According to PET-MAD-S 1.6 (machine-learned potential), MgAl2O4 spinel has a unit-cell volume (56 atoms) of 526.9 Å³ and a volume per atom of 9.409 Å³.

According to DFT-PBEsol, monoclinic LaYNb2O8 (C2, no. 5) has a unit-cell volume (24 atoms) of 307.3 Å³ and a volume per atom of 12.80 Å³.

At the DFT-PBE level, hexagonal MoSiC2 (P6_3mc, no. 186) shows a unit-cell volume (Z = 2) of 94.09 Å³ and a volume per atom of 11.76 Å³.

At the DFT-r2SCAN level, orthorhombic Mg3Ga5 (Cmcm, no. 63) shows a unit-cell volume (32 atoms) of 608.3 Å³ and a volume per atom of 19.01 Å³.

At the DFT-PBEsol level, tetragonal TaW7 (P4/mmm, no. 123) shows a unit-cell volume of 127.1 Å³ and a number of atoms in the cell of 8.

At the DFT-PBE level, Mg4Cd2In2Te (I4/mmm) shows a unit-cell volume (Z = 2) of 430.9 Å³.

According to Stillinger-Weber (force field), tetragonal Cd3Zn2S5 (I-4m2, no. 119) has a unit-cell volume of 453.1 Å³ and a number of formula units Z of 2.

According to r2SCAN+D3(BJ)-ATM+SOC, YVS4 (P-1) has a unit-cell volume of 294.7 Å³ and a number of atoms in the cell of 12.

At the DFT-PBE level, rhombohedral LiNbSe3 (R-3c, no. 167) shows a unit-cell volume (hexagonal axes, 30 atoms) of 694.8 Å³.

According to DFT-PBEsol, brookite TiO2 (Pbca) has a unit-cell volume of 255.7 Å³, a number of formula units Z of 8 and a volume per atom of 10.65 Å³.

According to DFT-PBEsol, wurtzite AlN (P6_3mc, no. 186) has a unit-cell volume (Z = 2) of 41.85 Å³.

At the rev-vdW-DF2 level, triclinic MnGe2F6 (P-1, no. 2) shows a unit-cell volume of 148.3 Å³, a number of atoms in the cell of 9 and a volume per atom of 16.48 Å³.